Calculated properties

1. AlB3P4 (Pmm2): GFN1-xTB (tight binding) volume of the unit cell 147.9 Å³, number of atoms in the cell 8, volume per atom 18.49 Å³
2. Ag3HF2 (P-3m1): DFT (r2SCAN) unit cell volume 77.65 Å³, number of formula units Z 1, volume per atom 12.94 Å³